HfS2Se2Sn (P-3m1) was studied in r2SCAN+D3(BJ), where its volume of the unit cell (12 atoms) equals 289.6 Å³.
MgZnSe2 (P3m1) was studied in DFT-PBE, where its unit-cell volume equals 202.0 Å³, its number of formula units Z equals 2 and its volume per atom equals 25.25 Å³.
Within PET-OMAD-S (machine-learned potential), Fe3ReTi4 (Im-3m) is found to have a volume of the conventional unit cell (16 atoms) of 209.2 Å³ and a volume per atom of 13.08 Å³.
HSbSi (P3m1) was studied in PBEsol+D3(BJ) (remark: doubtful: it relaxed to a cell whose proportions differ from the given one's by over 8%), where its unit cell volume equals 61.82 Å³ and its number of formula units Z equals 1.
Within DFT-r2SCAN, Au2CdSn7 (R3m) is found to have a cell volume V (hexagonal axes, Z = 3) of 892.2 Å³.
Mg2N3Nb (P21/c) was studied in DFT-r2SCAN, where its unit cell volume equals 252.7 Å³ and its number of atoms in the cell equals 24.
Within r2SCAN+rVV10, Be3Ti (R-3m) is found to have a conventional cell volume (hexagonal axes, 36 atoms) of 366.5 Å³ and a volume per atom of 10.18 Å³.
Within SevenNet-0 (machine-learned potential), Cd8SeS3Te4 (P3m1) is found to have a unit cell volume of 505.5 Å³ and a number of atoms in the cell of 16.
WNbCo6 (P-6m2) was studied in MACE-MPA-0 (machine-learned potential), where its unit cell volume equals 95.32 Å³ and its number of atoms in the cell equals 8.
SnCl2 (stannous chloride) (P31m) was studied in optB86b-vdW, where its unit cell volume equals 232.4 Å³ and its number of atoms in the cell equals 9.
NNi2Zr4 (Fd-3m) was studied in DFT-r2SCAN, where its unit cell volume (Z = 16) equals 1809 Å³.
O6PbSr2Ti (P4mm) was studied in DFT-PBEsol, where its conventional cell volume (10 atoms) equals 140.4 Å³.